First-principles data

The (0001) facet of V₂MnAg₂BaO₈ (space group P3̄, no. 147) (a half layer of Ba termination above O) was studied in r²SCAN+U, where its μ_loc (topmost Mn atoms) equals 4.14 Bohr magnetons.
HgMgGe₂As₄ (space group I4̄, no. 82) was studied in PBEsol (remark: without LO-TO splitting), where its highest phonon wavenumber at q = 0 (without LO–TO splitting) equals 292 cm-1.